- rubidium potassium scandium bromide (Rb₂KScBr₆) (space group No. 225): the Bethe-Salpeter equation (on r²SCAN's bands) total oscillator strength of the lowest bright exciton 1.30 per nm³, exciton singlet–triplet splitting 106.6 meV, f_osc (first bright exciton, optimal polarization) 1.3 per nm³, S1 exciton binding energy (BSE) 1.794 eV, splitting between the lowest singlet and the lowest bright exciton 442 meV, energy difference ΔE between the first non-dark singlet state and the lowest singlet state 442 meV
- K₂TeI₂Br₄ (space group No. 87): the Bethe-Salpeter equation (on r²SCAN's bands) total oscillator strength of the lowest bright exciton 0.26 per nm³, exciton singlet–triplet splitting 859.5 meV, S1 exciton binding energy (BSE) 0.580 eV, splitting between the lowest singlet and the lowest bright exciton 0.000 meV